DFT results

Formula, Symmetry, System, lab value, Method, Remark, Formation enthalpy [eV per atom]
MgCoGe (magnesium cobalt germanide), #129, -, -, PBEsol, -, -0.33
intermetallic Sc4Ni2In5, #10, -, -, r2SCAN, -, -0.54
Y2CoNiB2N2, #115, -, -, r2SCAN, -, -1.18
La6In5Al, Immm, -, -, r2SCAN, -, -0.59
NbIr2, I41/amd, -, -, r2SCAN, -, -0.64
Mn3Cr4CmO12, #204, -, -, r2SCAN+U, -, -2.44
PdZr6N4 (palladium zirconium nitride), #63, -, -, r2SCAN, -, -1.56
TaAsPCl13, #36, -, -, r2SCAN+rVV10, -, -1.19
FeIrO4 (iron iridium oxide), #13, -, -, r2SCAN+U, -, -1.19
K2Si2S5, #15, -, -, r2SCAN+rVV10, -, -1.17
Ca3DyAlTi3O12, #7, -, -, B3LYP, -, -3.49
ZrxTh1−xGe2 (x = 0.25), #63, random mixed crystal, -, r2SCAN, -, -0.60
Ca2TiS2Se2, #139, -, -, PET-OMat-S (machine-learned potential), -, -1.54
intermetallic Fe2CoIr, #225, -, -, r2SCAN, -, -0.19
intermetallic SrAu4In6, #121, -, -, r2SCAN, -, -0.35
Mg2HfTiO6, R3, -, -, r2SCAN+U, -, -3.37
Hf2Ti2Cr3N7, R3m, -, -, TM, doubtful: it includes the strain energy of another functional's geometry, -1.30
Na4Cd3(CO3)4(OH)2, #14, -, -, r2SCAN+rVV10, -, -1.65
Pd2Ni2GeSi, #99, -, -, WC, -, -0.57
rock-salt lithium bromide, #225, -, "formation enthalpy -1.81 eV/atom (single crystal, 298 K)", AM05, -, -1.51
orthorhombic MnCoSi, #62, -, -, r2SCAN, -, -0.46
Zn4Ga2Al3, P3m1, -, -, r2SCAN, -, 0.10
ZnBePN3, #33, -, -, r2SCAN, -, -0.82
NaBeAs (sodium beryllium arsenide), #194, -, -, AM05, -, -0.34
intermetallic ZrCu4Zn4, #139, -, -, r2SCAN, -, -0.07
Fr6I2Cl3, #12, -, -, r2SCAN+rVV10, -, -1.79
intermetallic Ta2Al, #139, -, "Ta2Al (P42/mnm): formation enthalpy -34.2 kJ/mol, or -0.118 eV/atom (298 K, Knudsen effusion mass spectrometry)", r2SCAN, -, -0.15
In2Ga2TeSe2S, #8, -, -, vdW-DF3-opt1, doubtful: it includes the strain energy of another functional's geometry, -0.47
LaMnTe4, P4/nmm, -, -, r2SCAN+rVV10, -, -1.01
CdHg2ZnS4, P1, -, -, HSE06, -, -0.52
LiCrCoIO6, #146, -, -, r2SCAN, doubtful: it includes the strain energy of another functional's geometry, -1.27
intermetallic Y2NiZn, #123, -, -, rMS-RPBEl, -, -0.36